Calculated properties

monoclinic ordered ZrS1.25Te0.75 [Pm] | PBE+D3(BJ) | unit-cell volume: 296.9 Å³ | number of atoms in the cell: 12
orthorhombic ZrF4 [Ccce] | optB88-vdW | unit-cell volume: 241.7 Å³ | number of atoms in the cell: 20
Pt4CuSb3 [P63/mmc] | r2SCAN+rVV10 | unit-cell volume (Z = 2): 308.8 Å³
orthorhombic BSe [Fmm2] | r2SCAN+rVV10 | unit-cell volume: 264.0 Å³ | number of atoms in the cell: 16 | volume per atom: 16.50 Å³
fluorite-type CoSi2 | optB88-vdW | unit-cell volume: 155.2 Å³ | number of formula units Z: 4
wurtzite ZnO [P63mc] | LDA | unit-cell volume: 46.07 Å³ | number of formula units Z: 2 | volume per atom: 11.52 Å³
Cu2InAlO4 [C2/m] | RPBE | unit-cell volume: 202.4 Å³ | number of atoms in the cell: 16
rhombohedral Y2AlGaO6 [R3] | MACE-MPA-0 (machine-learned potential) | unit-cell volume (hexagonal axes): 362.9 Å³ | number of atoms in the cell: 30